Computed values

rhombohedral IrNi₃V₄ in R3̄m, No. 166 by GGA-PBEsol → unit cell volume (hexagonal axes, Z = 3) 294.1 Å³
cubic MgPd₂Zr in Fm3̄m, No. 225 by r²SCAN → unit cell volume (16 atoms) 277.0 Å³
D022-Ga₃Ti in I4/mmm, No. 139 by PBE+SOC → unit cell volume 127.4 Å³, number of formula units Z 2, volume per atom 15.92 Å³
triclinic FeMg₇O₁₆Si₄ in P1̄, No. 2 by r2SCAN+U → unit cell volume 291.5 Å³, number of atoms in the cell 28, volume per atom 10.41 Å³
hexagonal BrCdHO in P6₃mc, No. 186 by r²SCAN → unit cell volume (Z = 2) 131.5 Å³, volume per atom 16.43 Å³
cubic CoTaTiW in F4̄3m, No. 216 by rSCAN → unit cell volume 238.5 Å³, number of formula units Z 4
monoclinic C₅H₈Cl₈V₂O₅ in P2₁/c, No. 14 by PET-OMat-S+D3(BJ) (machine-learned potential) → unit cell volume 1733 Å³, number of formula units Z 4, volume per atom 15.47 Å³
cubic AlLiPdTi in F4̄3m, No. 216 by GGA-PBEsol → unit cell volume 225.7 Å³, number of formula units Z 4, volume per atom 14.11 Å³
SnSSe in Pc by MACE-MPA-0 (machine-learned potential) → unit cell volume (12 atoms) 371.9 Å³, volume per atom 31.00 Å³
rhombohedral As₂Li₆O₆SSe in R3, No. 146 by MACE-MPA-0 (machine-learned potential) (remark: doubtful: it relaxed to a cell whose proportions differ from the given one's by over 8%) → unit cell volume (hexagonal axes) 795.4 Å³, number of formula units Z 3, volume per atom 16.57 Å³
monoclinic GeMg₂O₁₀SiSn₂ in Cm, No. 8 by rigid-ion Morse (force field) → unit cell volume 371.9 Å³, number of formula units Z 2, volume per atom 11.62 Å³
AuGaZrO4 in Cm by r²SCAN → unit cell volume (Z = 6) 539.7 Å³
orthorhombic Mg₂O₄Pd in Cmmm, No. 65 by r²SCAN → unit cell volume (14 atoms) 151.6 Å³
rhombohedral B₂CrK₂O₆ in R3̄m, No. 166 by r2SCAN+rVV10 → unit cell volume (hexagonal axes) 372.9 Å³, number of atoms in the cell 33
hexagonal LaO₂Rb in P6₃/mmc, No. 194 by GGA-PBEsol → unit cell volume 154.1 Å³, number of atoms in the cell 8
RuPdNi2Si4 in Pm by LDA → unit cell volume (8 atoms) 100.7 Å³
monoclinic titanium orthosilicate in C2/m, No. 12 by PET-MAD-S 1.6+D3(BJ) (machine-learned potential) → unit cell volume 235.3 Å³, number of formula units Z 4
MoRu2 in C2/c by GGA-PBEsol → unit cell volume 167.7 Å³, number of atoms in the cell 12, volume per atom 13.98 Å³
tetragonal GaO₄Rh in I4₁md, No. 109 by GGA-PBEsol → unit cell volume (24 atoms) 243.7 Å³
orthorhombic TaTi₆Zr in Amm2, No. 38 by HSEsol → unit cell volume (16 atoms) 280.9 Å³
tetragonal CaCm₂S₄ in I4̄2d, No. 122 by r²SCAN → unit cell volume 614.0 Å³, number of atoms in the cell 28
rhombohedral Al₃LaPd₄ in R3̄m, No. 166 by SG4 → unit cell volume (hexagonal axes, 24 atoms) 415.2 Å³
hexagonal CdCl₃Fr in P6₃/mmc, No. 194 by r2SCAN+SOC → unit cell volume (Z = 2) 315.5 Å³, volume per atom 31.55 Å³
CrVO4-type InPO4 in Cmcm by r²SCAN → unit cell volume 291.8 Å³, number of atoms in the cell 24, volume per atom 12.16 Å³